Calculated properties

* IrFeLa<sub>2</sub>Si<sub>4</sub> (Amm2): r2SCAN meta-GGA volume 18.7 Å³ per atom